DFT results

When V(PO4)F (space group C2/c) is calculated with r²SCAN+U, the electrons per atom (filled shells, V 3d) is 2.8, the band centre from the valence band top (filled shells, V 3d) is -3.51 eV, the electrons per atom (filled shells, P 3p) is 1.0, the band centre from the valence band top (filled shells, P 3p) is -5.81 eV, the electrons per atom (filled shells, O 2p) is 4.9 and the band centre from the valence band top (filled shells, O 2p) is -3.54 eV.

When C14H12Br4 (space group P-1) is calculated with r²SCAN+rVV10, the electron density of states mass is 1.2 m_e, the effective density of conduction states at 300 K is 3.2e+19 per cm³, the distance to the next conduction band is 0.54 eV, the hole mass is 2.1 m_e, the hole density of states mass is 2.9 m_e and the effective density of valence states at 300 K is 1.3e+20 per cm³.

When KNiAs (space group C2/m) is calculated with r²SCAN+rVV10, the colour CIELAB (L*) is 68, the colour CIELAB (a*) is -6, the colour CIELAB (b*) is 11 and the colour CIELAB (C*) is 13.

We ran r2SCAN on Ag1 Au2 Mg1 (space group Pmmn) and found that its plasma frequency is 7.44 eV, its rms Fermi velocity is 12.0 ×10⁵ m/s, its resistivity times mean free path is 11.2 ×10⁻¹⁶ Ω m², its lowest plasma frequency is 6.96 eV, its highest plasma frequency is 8.18 eV and its resistivity times mean free path along best axis is 9.54 ×10⁻¹⁶ Ω m².

We ran r2SCAN on Ba2 Cu3 Ge4 Pd1 (space group P-4m2) and found that its quadrupole coupling size (Pd) is 86.7 MHz and its highest NQR line (Pd) is 26.0 MHz.

We ran r2SCAN on Al1 Co3 Ru3 (space group R3m) (-2.4% uniaxial strain parallel to [0001]) (remark: not the ground state; doubtful) and found that its energy relative to the unstrained cell is 8.947 meV/atom and its uniaxial stress, positive in tension is -8.738 GPa.

We ran r²SCAN with HSE06 band edges on fluorine replacing sulfur in Ag2 B1 In1 S4 (space group I-4) (under the most favorable growth conditions for the defect) and found that its formation energy with Fermi level at valence band top (charge +1) is 0.52 eV, its formation energy with Fermi level at valence band top (charge 0) is 1.75 eV and its formation energy with Fermi level at valence band top (charge -1) is 2.72 eV.

When Al1 Bi2 Cs1 Rb2 (space group Ibam) is calculated with r²SCAN+rVV10 shifted to the HSE06 gap, the refractive index at 589 nm (along a) is 3.10, the refractive index at 589 nm (along b) is 2.97 and the refractive index at 589 nm (along c) is 3.49.

We ran r2SCAN on B2 O6 Rb1 Sb1 (space group Pmn21) and found that its formation energy is -2.18 eV/atom.

When Ba2 Ge1 S5 Y1 (space group Cmc21) is calculated with r²SCAN + SOC (remark: The undoped crystal's own electrons and holes change the coefficient by 10 μV/K or more up to 10²¹ per cm³ at 300 K, up to 10²¹ at 600 K and up to 10²¹ at 900 K, and the second set's often at heavier doping and lower temperature too. Those values, of which some even have their sign reversed, hang on the overlap, and on giving electrons and holes the same relaxation time. r2SCAN can close a real gap. HSE06 gives these bands no gap), the undoped conductivity over relaxation time (300 K) is 110 ×10¹⁸ per Ω m s, the undoped conductivity over relaxation time (600 K) is 110 ×10¹⁸ per Ω m s and the undoped conductivity over relaxation time (900 K) is 110 ×10¹⁸ per Ω m s.

When zinc replacing silver in Ag2 Cd1 Ge1 Se2 Te2 (space group C2) (1-in-8 replacement) is calculated with HSE06, the computed widest gap near the Fermi level is 0.519 eV and the computed gap between filled and empty levels is 0.000 eV.

We ran r2SCAN on Al2 Cr1 Cu1 (space group P4/mmm) and found that its interband ε2 (3 eV) is 18 and its interband ε2 (5 eV) is 10.

We ran r2SCAN on C1 Sn2 Zr6 (space group Fm-3m) (remark: metallic, and in good metals electrons carry most of the heat) and found that its bulk over shear modulus is 3.50, its longitudinal sound speed is 4.86 km/s, its transverse sound speed is 2.21 km/s, its mean sound speed is 2.49 km/s, its Debye temperature is 271 K and its minimum lattice thermal conductivity is 0.69 W/(m K).

We ran HSE06 on SmCdGa (space group P-62m) and found that its undoped Seebeck coefficient (a, 300 K) is -5 μV/K, its undoped Seebeck coefficient (a, 600 K) is -14 μV/K, its undoped Seebeck coefficient (a, 900 K) is -24 μV/K, its undoped Seebeck coefficient (c, 300 K) is -18 μV/K, its undoped Seebeck coefficient (c, 600 K) is -28 μV/K and its undoped Seebeck coefficient (c, 900 K) is -24 μV/K.

When Au4 Ni1 Zn5 (space group P4/mmm) is calculated with r2SCAN, the shear modulus is 25.1 GPa, the Young's modulus is 71.0 GPa, the Poisson ratio is 0.42, the density is 13.2 g/cm³, the hydrostatic bulk modulus is 141 GPa and the universal anisotropy index is 10.

When Al4 Ga6 O15 (space group C2/m) is calculated with r2SCAN, the density is 5.07 g/cm³, the energy above competing phases is 16 meV/atom and the cohesive energy is 5.52 eV/atom.